Calculated properties

| formula | space group | system | method | remark | result |
|---|---|---|---|---|---|
| Mg2TeSe | Cm | N on Se's site, site 2a at 0.18 0 0.05 | r2SCAN+rVV10 with HSE06 band edges | further charges may be stable | unpaired electrons (charge 0) 1; unpaired electrons (charge -1) 0.00 |
| BaSbO(BO3) | Pnma | Si on B's site | r2SCAN with HSE06 band edges | - | unpaired electrons (charge +1) 0.00; unpaired electrons (charge 0) 1; unpaired electrons (charge -1) 0.00 |
| pseudocubic Si3P4 | P-43m | O on P's site | r2SCAN with HSE06 band edges | - | unpaired electrons (charge +1) 0.00; unpaired electrons (charge 0) 1; unpaired electrons (charge -1) 0.00 |
| sodium cadmium arsenide NaCdAs | #62 | Mn incorporated on the Cd sublattice | r2SCAN with HSE06 band edges | - | unpaired electrons (charge 0) 5 |